First-principles data

Calculations on CdBrCl (#8) with PET-MAD-S 1.6+D3(BJ) (machine-learned potential) yield a cell volume of 484.1 Å³ and a number of formula units Z of 6.
With r2SCAN, we obtain for Zr2Ag (#139) a cell volume of 127.8 Å³ and a number of atoms in the cell of 6.
Calculations on Si6GeCSn4 (C2) with HSE06 yield a cell volume of 541.9 Å³ and a number of formula units Z of 2.
Calculations on BaTmFe4O7 (P1) with PBE+U yield a cell volume (Z = 1) of 184.9 Å³.
With PBEsol, we obtain for NaBiTi2O6 (#12) a cell volume of 304.0 Å³, a number of formula units Z of 2 and a volume per atom of 15.20 Å³.
With r2SCAN, we obtain for Sr3Pt2Al2 (#57) a cell volume (Z = 4) of 725.5 Å³.
With r2SCAN, we obtain for Sr2ZrTiO6 (#38) a cell volume (20 atoms) of 266.2 Å³.
Calculations on SrGe4Se5 (#71) with PET-MAD-S 1.6 (machine-learned potential) yield a cell volume (20 atoms) of 488.3 Å³ and a volume per atom of 24.41 Å³.
Calculations on TaCu (#129) with PET-OMat-S (machine-learned potential) yield a cell volume of 61.37 Å³ and a number of atoms in the cell of 4.
Calculations on CoNi2MgC (#123) with PBEsol yield a cell volume of 52.94 Å³ and a number of formula units Z of 1.
Calculations on RbPF6 (R-3) with r2SCAN yield a cell volume (hexagonal axes) of 340.3 Å³ and a number of atoms in the cell of 24.
Calculations on Na6AgAuO2 (#187) with PBEsol yield a cell volume (Z = 1) of 221.5 Å³ and a volume per atom of 22.15 Å³.